Computed values

formula & symmetry & functional & result \\
\hline
CoNiGe2 & Pmc21 & r²SCAN & unit-cell volume (Z = 2) 104.6 Å³; volume per atom 13.07 Å³ \\
HfSeTe & P-3m1 & PBE+D3(BJ) & cell volume (Z = 2) 158.7 Å³ \\
CdZnSe₂ & P-4m2 & WC & unit cell volume 100.2 Å³; number of formula units Z 1; volume per atom 25.06 Å³ \\
ordered Hg₀.₈Zn₀.₂Se₀.₂Te₀.₈ & I-4m2 & vdW-DF2 & unit cell volume (20 atoms) 755.8 Å³ \\
Mg2Ta2O5 & C2/m & r²SCAN & volume of the unit cell 794.9 Å³; number of atoms in the cell 72 \\
HfMnPt₂ & P4/mmm & PET-OMat-S (machine-learned potential) & volume of the unit cell 63.53 Å³; number of atoms in the cell 4 \\
InCrO₂ & R-3m & r²SCAN & cell volume V (hexagonal axes) 151.9 Å³; number of atoms in the cell 12 \\
Th₅GeSb₄ & I4/m & r2SCAN+rVV10 & cell volume V 624.8 Å³; number of formula units Z 2; volume per atom 31.24 Å³ \\
BaPbHfTiO₆ & R3m & r²SCAN & unit cell volume (hexagonal axes, Z = 3) 405.3 Å³; volume per atom 13.51 Å³ \\
PbHgSe2 & P3m1 & HSE & unit cell volume 120.5 Å³; number of formula units Z 1 \\
CsRbSrSi₄ & P2₁3 & r²SCAN & unit cell volume 908.3 Å³; number of formula units Z 4; volume per atom 32.44 Å³ \\
BaGa₂Ge₂ & P-3m1 & MACE-MPA-0 (machine-learned potential) & volume of the unit cell (5 atoms) 129.5 Å³ \\